Simulation summary

Crystal  Space group  System  Theory  Remark  Result
Ag$_2$ZnSiTe$_4$  I$\bar{4}$  Zn$_\text{Ag}$ center, under growth conditions most conducive to the defect, on the 2a site at (0, 0, 0)  r2SCAN+rVV10 with HSE06 band edges  further charges may be stable  formation energy ΔE$_f$ with the Fermi level at the center of the bandgap 0.76 eV
BiHfTaO$_6$  P$\bar{3}$1c  -  r²SCAN  -  number of electrons in occupied 6s states per Bi atom 1.8; mean energy of the filled bismuth 6s states measured from the valence band edge -8.66 eV; number of electrons in occupied 6p states per Bi atom 1.1; mean energy of the filled bismuth 6p states measured from the valence band edge -4.68 eV; number of electrons in occupied 5d states per Hf atom 1.7; mean energy of the filled hafnium 5d states measured from the valence band edge -4.19 eV